First-principles data

CaTi2O5 in Pnma by HSE06 => cell volume V (32 atoms) 441.0 Å³, volume per atom 13.78 Å³